DFT results

MACE-MPA-0 (machine-learned potential) run on LaCoGaSi [Cmcm] finished: heat of formation = -0.65 eV atom⁻¹
SevenNet-l3i5 (machine-learned potential) run on AlRuGa [Pmmm] (remark: without LO-TO splitting) finished: ω_max(Γ) = 414 cm^-1
DFT (PBEsol) run on SrSi4O9 [C2] finished: calculated energy band gap = 4.83 eV
PET-OMAD-S (machine-learned potential) run on RbLiHgSe2 [I-4m2] finished: heat of formation = -0.89 eV atom⁻¹
r2SCAN+rVV10 shifted to the HSE06 gap run on BaIn2Te2S2 [Cccm] finished: index of refraction along a at a wavelength of 589 nm = 2.87, RI at 589 nm (along b) = 2.39, index of refraction for c-polarized light (589 nm) = 2.84
r2SCAN with HSE06 band edges run on In3GaO6 [R-3], interstitial O finished: zero-phonon line for electron capture in charge state +1 = 1.92 eV, reorganization energy for electron capture by the q = +1 defect = 1.12 eV, mean phonon energy ħω for electron capture at q = +1 = 66 meV, Huang–Rhys factor (lower bound) for electron capture in the +1 charge state = 16.8, free-to-bound emission peak (radiative electron capture, initial q = +1) = 0.81 eV
r2SCAN meta-GGA run on wurtzite gallium nitride, As_N–P_N complex finished: binding energy for As_N^{•} + P_N^{•} ⇌ (As_N–P_N)^{••} (energy cost of separating the pair) = 0.93 eV, binding energy for As_N^{•} + P_N^{×} ⇌ (As_N–P_N)^{•} (energy cost of separating the pair) = 0.50 eV, binding energy for As_N^{×} + P_N^{×} ⇌ (As_N–P_N)^{×} (energy cost of separating the pair) = -0.02 eV
dielectric-dependent PBE0 run on NbTaO5 on top of gallium nitride (remark: a learned potential made the glass) finished: calculated insulator band gap = 5.089 eV